Task: estimate the DFT-r2SCAN result for WMoTi₂CN (Imm2) (1 + 1 superlattice).
Answer: mean distance from W to its 3 nearest neighbours 2.070 Å